Calculated properties

Task: estimate the PBEsol result for Na2Zn2O3 [P43212].
Answer: unit cell volume (28 atoms) 358.1 Å³

Q: What does r2SCAN+rVV10 give for Mg$_{6}$SO$_{3}$Se$_{2}$ [No. 1]?
A: The cell volume (12 atoms) is 205.7 Å³ and the volume per atom is 17.14 Å³.

Q: What does SevenNet-0 (machine-learned potential) give for copper selenite (CuSeO$_{3}$) [No. 11]?
A: The unit-cell volume is 246.9 Å³ and the number of atoms in the cell is 20.

Task: estimate the r2SCAN+rVV10 result for ScSbTe$_{3}$ [No. 15].
Answer: volume of the unit cell 1320 Å³ and number of formula units Z 8

Task: estimate the PET-MAD-S 1.6 (machine-learned potential) result for HfSiGe2O8 [Pmmm].
Answer: volume of the unit cell (12 atoms) 118.2 Å³ and volume per atom 9.852 Å³

Task: estimate the r2SCAN+rVV10 result for BeCdPo$_{2}$ [No. 122].
Answer: volume of the unit cell 489.3 Å³ and number of atoms in the cell 16

Task: estimate the r2SCAN+rVV10 result for SrLaTe$_{2}$ [No. 123].
Answer: unit cell volume (4 atoms) 139.7 Å³ and volume per atom 34.92 Å³

Task: estimate the LDA result for Cd2SSe [R-3m].
Answer: unit cell volume (hexagonal axes) 242.3 Å³ and number of formula units Z 3

Q: What does OFR2 give for Ti$_{3}$Fe$_{2}$Pd [No. 123]?
A: The unit cell volume is 80.62 Å³ and the number of formula units Z is 1.

Task: estimate the TM result for Au$_{4}$Ag$_{2}$Sn$_{3}$ [No. 12].
Answer: unit cell volume (18 atoms) 349.7 Å³ and volume per atom 19.43 Å³

Task: estimate the r²SCAN result for CmTc$_{2}$O$_{8}$ [No. 225].
Answer: unit-cell volume 881.8 Å³ and number of atoms in the cell 44

Q: What does PBEsol give for HfMoN$_{2}$ [No. 174]?
A: The conventional cell volume (12 atoms) is 136.5 Å³.